| compound | functional | remark | result |
|---|---|---|---|
| SrF2(111)/La2O2Se(0001), lattice match 2 | r²SCAN+rVV10 | - | ideal work of separation 0.642 J m-2; shortest interatomic distance across the interface 2.42 Å; potential step due to the interface dipole -0.221 eV |
| B(01-12)/CdP2(010) | r²SCAN+rVV10 | - | ideal work of separation 2.31 J m-2; shortest interatomic distance across the interface 1.94 Å; potential step due to the interface dipole 1.50 eV |
| Im-3m Na(110) on P63/mmc TiSe(10-10) | r²SCAN+rVV10 | - | ideal work of separation 0.686 J m-2; shortest interatomic distance across the interface 2.86 Å; work function difference (Na minus TiSe) -1.03 eV |
| Pb(111)/CaCl2(010), lattice match 3 | r²SCAN+rVV10 | this method failed a lab check: work of separation | ideal work of separation 0.213 J m-2 |
| Li(110) on TaN-ended Ta2N(11−21) (ε-Fe2N structure) | r²SCAN+rVV10 | - | ideal work of separation 2.22 J m-2; W_ad (capped at 2γ_metal) 1.10 J m-2; wetting angle θ 0 deg; interlayer distance at the interface 2.13 Å |
| Ta(110)/AlAs(110) | r²SCAN+rVV10 | this method failed a lab check: work of separation | ideal work of separation 2.64 J m-2 |
| MgCN2(01-12)/CaMg2N2(10-11) | r²SCAN+rVV10 | - | ideal work of separation 0.834 J m-2; shortest interatomic distance across the interface 2.19 Å; potential step due to the interface dipole 0.239 eV |
| Ni2In3(01-11)/YNiBi(110) | r²SCAN+rVV10 | this method failed a lab check: work of separation | ideal work of separation 1.77 J m-2 |
| Fm-3m CaF2(110) on Cmc21 Ge2ON2(110) | r²SCAN+rVV10 | - | ideal work of separation 1.24 J m-2; shortest interatomic distance across the interface 1.78 Å; potential step due to the interface dipole -2.02 eV |
| Pnma SrNbO3(100) on P21/c Pt5Se4(001) | r²SCAN+rVV10 | - | ideal work of separation 1.70 J m-2; shortest interatomic distance across the interface 2.53 Å; work function difference (SrNbO3 minus Pt5Se4) -3.07 eV |
| Re(0001) on top of ScPO4(100) (zircon structure) | r²SCAN+rVV10 | this method failed a lab check: a work of adhesion's change between two substrates | ideal work of separation 0.86 J m-2; W_ad (capped at 2γ_metal) 0.86 J m-2; wetting angle θ 137 deg |
| P63/mmc Pt2B(0001) on Aea2 Si2CN4(100) | r²SCAN+rVV10 | this method failed a lab check: work of separation | ideal work of separation 1.39 J m-2 |
| TaGe2(10-11)/NbPd3(112) | r²SCAN+rVV10 | - | ideal work of separation 3.25 J m-2; shortest interatomic distance across the interface 2.36 Å; work function difference (TaGe2 minus NbPd3) -0.232 eV |
| Xe(110)/cubic BN(110) | r²SCAN+rVV10 | - | ideal work of separation 0.161 J m-2; shortest interatomic distance across the interface 3.51 Å; potential step due to the interface dipole -0.178 eV |
| V3Si(100)/MoP(10-10) | r²SCAN+rVV10 | - | ideal work of separation 4.17 J m-2; shortest interatomic distance across the interface 2.41 Å; work function difference (V3Si minus MoP) -1.24 eV |
| Ru(0001)/TbHg(111) | r²SCAN+rVV10 | - | ideal work of separation 3.15 J m-2; shortest interatomic distance across the interface 2.78 Å; work function difference (Ru minus TbHg) 1.36 eV |
| Cmcm TiSi2(010) on R-3 BaSnF6(11-20) | r²SCAN+rVV10 | this method failed a lab check: work of separation | ideal work of separation 1.61 J m-2 |
| R-3m Bi2Te3(0001) on P63/mmc MoSe2(0001) | r²SCAN+rVV10 | - | ideal work of separation 0.266 J m-2; shortest interatomic distance across the interface 3.67 Å; potential step due to the interface dipole -0.0285 eV |
| Fe(110) on ZnF2(110) (rutile structure) | r²SCAN+rVV10 | this method failed a lab check: a work of adhesion's change between two substrates | ideal work of separation 1.09 J m-2; W_ad (capped at 2γ_metal) 1.09 J m-2; wetting angle θ 128 deg |
| TiRu(100)/Sr2PdO3(001) | r²SCAN+rVV10 | this method failed a lab check: work of separation | ideal work of separation 2.55 J m-2 |
| Pm-3m LaPd3(110) on Pm-3n Mo3Ge(110) | r²SCAN+rVV10 | - | ideal work of separation 4.27 J m-2; shortest interatomic distance across the interface 2.59 Å; work function difference (LaPd3 minus Mo3Ge) 0.31 eV |
| AgMg(110) on top of C-terminated W2C(110) (ζ-Fe2N structure) | r²SCAN+rVV10 | - | ideal work of separation 2.10 J m-2; W_ad (capped at 2γ_metal) 2.10 J m-2; wetting angle θ 21 deg; interlayer distance at the interface 2.01 Å |
| BPO4(100)/Ga2AsP(112) [zincblende (110)] | r²SCAN+rVV10 | - | ideal work of separation 0.14 J m-2; shortest interatomic distance across the interface 3.08 Å; potential step due to the interface dipole -0.11 eV |
| AgSbF6(110)/AlF3(10-14) | r²SCAN+rVV10 | - | ideal work of separation 0.66 J m-2; shortest interatomic distance across the interface 1.89 Å; potential step due to the interface dipole -1.57 eV |